Computed values

r²SCAN+rVV10 run on C14H18BrNO3S [#2] finished: convex hull distance ΔE_hull = 250 meV per atom, atomization energy per atom = 4.58 eV per atom, density = 1.70 g/cc
r²SCAN+U+rVV10 run on RbSrVCl6 [P312] finished: convex hull distance ΔE_hull = 74 meV per atom, density = 2.56 g/cc
r²SCAN+rVV10 run on ScSbTe3 [#62] finished: convex hull distance ΔE_hull = 21 meV per atom, atomization energy per atom = 3.67 eV per atom, density = 5.62 g/cc, DFT+SOC formation energy = -0.755 eV per atom
DFT (r2SCAN) run on PbLuAuS3 [Cmcm] finished: convex hull distance ΔE_hull = 28 meV per atom, atomization energy per atom = 4.44 eV per atom, density = 7.64 g/cc, DFT+SOC formation energy = -1.153 eV per atom
DFT (r2SCAN) run on La3GaO6 [#36] finished: convex hull distance ΔE_hull = 0.0 meV per atom, atomization energy per atom = 6.51 eV per atom, density = 6.12 g/cc
r²SCAN+rVV10 run on RbNaAgP [P21/m] finished: convex hull distance ΔE_hull = 31 meV per atom, atomization energy per atom = 2.55 eV per atom, density = 3.77 g/cc
DFT (r2SCAN) run on TlP2IO8 [#12] finished: convex hull distance ΔE_hull = 102 meV per atom, atomization energy per atom = 4.21 eV per atom, density = 4.62 g/cc, DFT+SOC formation energy = -1.447 eV per atom
DFT (r2SCAN) run on Y2MnO2Se2 [#12] finished: convex hull distance ΔE_hull = 72 meV per atom, atomization energy per atom = 5.81 eV per atom, density = 5.57 g/cc
DFT (r2SCAN) run on alpha-strontium uranate finished: convex hull distance ΔE_hull = 0.0 meV per atom, atomization energy per atom = 6.55 eV per atom, density = 7.86 g/cc, DFT+SOC formation energy = -3.485 eV per atom [expt.: formation enthalpy = -1989.6 kJ/mol (α, 298.15 K, solution calorimetry)]
r²SCAN+U run on Rb3NiF7 [#127] finished: convex hull distance ΔE_hull = 4 meV per atom, density = 4.05 g/cc
DFT (r2SCAN) run on ThP4O12 [#2] finished: convex hull distance ΔE_hull = 0.0 meV per atom, atomization energy per atom = 5.85 eV per atom, density = 3.99 g/cc, DFT+SOC formation energy = -2.702 eV per atom [expt.: ThP4O12 (phase not stated): density = 4.08 g/cm³ (289.6 K)]
DFT (r2SCAN) run on rhombohedral GaMo4S8 finished: convex hull distance ΔE_hull = 0.0 meV per atom, atomization energy per atom = 4.70 eV per atom, density = 5.03 g/cc